## orthorhombic Mn2 O5 P1 (Pnma)
r²SCAN+U results
formation energy per atom: -2.32 eV/atom

## orthorhombic Gd1 La1 O3 (Pnma)
r2SCAN results
energy above hull (E$_{hull}$): 36 meV atom⁻¹
E$_{coh}$ per atom: 6.96 eV/atom
D$_{calc}$: 7.24 g/cm3

## triclinic C$_8$H$_{10}$Cd$_2$N$_4$O$_{10}$S (P-1)
r²SCAN+rVV10 results
electron occupation of the 2p subshell per nitrogen atom: 3.7
N 2p-band center vs. VBM (occupied states): -4.82 eV
electron occupation of the 1s subshell per hydrogen atom: 0.5
H 1s-band center vs. VBM (occupied states): -7.03 eV
electron occupation of the 3p subshell per sulfur atom: 1.2
S 3p-band center vs. VBM (occupied states): -6.19 eV

## trigonal Mo3 Nb1 S1 Se7 (P3m1)
GFN1-xTB (tight binding) results
density of states within about 0.4 eV of the Fermi energy: 0.296 states/eV per atom

## monoclinic Ba3 H1 O8 P1 Si1 (C2)
r2SCAN results
average partial charge on barium by Bader partitioning: 1.65 e
average partial charge on hydrogen by Bader partitioning: 0.59 e
average partial charge on silicon by Bader partitioning: 3.29 e
average partial charge on phosphorus by Bader partitioning: 3.85 e
average partial charge on oxygen by Bader partitioning: -1.58 e

## WRu3 (P-6m2), dilute Mn solute
r2SCAN results
remark: it replaces W
solution enthalpy at the solid solubility limit: 0.13 eV
solute-induced volume change: -3.4 Å³ per solute atom
impurity magnetic moment: 2.9 Bohr magnetons

## orthorhombic Ag2 In1 Pd1 Sr1 (Imm2)
r2SCAN results
interband ε$_2$ at 0.5 eV: 60
interband ε$_2$ at 0.75 eV: 44
interband ε$_2$ at 1 eV: 33
interband ε$_2$ at 1.25 eV: 25
interband ε$_2$ at 1.5 eV: 22
interband ε$_2$ at 2 eV: 8.5

## Rb4P2S6·6H2O (P21/c)
r2SCAN results
EFG V$_{zz}$ (P): -0.66 ×10²¹ V/m²
EFG asymmetry parameter η at the P site: 0.08